PtSi2 (space group Pnnm, #58) by DFT (r2SCAN) → plasma energy ħω_p 4.1 eV, RMS Fermi speed 0.54 ×10⁶ m/s, D(E_F) including both spins 0.34 per eV per atom, Eliashberg coupling constant λ 0.42, electron–phonon transport coupling constant λ_tr 0.42, λ_tr-weighted median phonon energy 16 meV
Cu6BaP4 (space group I4/mmm, #139) by DFT (r2SCAN) → real part ε_1 of the complex permittivity for 633 nm light -4.7, imaginary part of the dielectric function at 633 nm 1.7
Eu2MoO8As (space group I-4, #82) by DFT (r2SCAN) → total magnetic moment per atom 1.08 Bohr magnetons per atom
SrZnOSe (space group P63mc) by DFT (r2SCAN) (remark: signs depend on the cell's orientation) → 33 component of the linear electro-optic tensor r 2.93 pm/V, 51 component of the linear electro-optic tensor r 0.58 pm/V, 13 component of the linear electro-optic tensor r 0.38 pm/V
MoSi2-type ZnTi2 (space group I4/mmm, #139) by DFT (r2SCAN) → enthalpy of formation -0.19 eV atom⁻¹
Hf5Sc2CsN8 (space group R-3m, #166) by DFT (r2SCAN) → average volume per atom 12.9 A^3/atom
BaPdSnSb (space group Cmcm) by r2SCAN+rVV10 → enthalpy of formation -0.87 eV atom⁻¹
U3SrK4O12 (space group Im-3m, #229) by hybrid DFT (HSE06) → computed band gap in the presence of spin-orbit coupling 3.23 eV
CsCl(100) [Pm-3m]/GaAs(100) [F-43m] heterojunction, fit 2 by r2SCAN+rVV10 with HSE06 band edges → VBO (CsCl relative to GaAs) -3.30 eV, CBO (CsCl relative to GaAs) 1.99 eV
C16H11BrO (space group Pc, #7) by r2SCAN+rVV10 → oxygen electric field gradient (V_zz) -16.0 ×10²¹ V/m², O quadrupolar asymmetry parameter η_Q 0.09, magnitude of the O quadrupole coupling constant 9.88 MHz, highest nuclear quadrupole resonance frequency of oxygen 2.96 MHz, bromine electric field gradient (V_zz) 71.9 ×10²¹ V/m², Br quadrupolar asymmetry parameter η_Q 0.10
InBiNa2S4 (space group P2/m, #10) by HSE12s → computed E_gap 1.90 eV
CoMn5 (space group P4/mmm, #123) by DFT (r2SCAN) → total magnetic moment per atom 0.78 Bohr magnetons per atom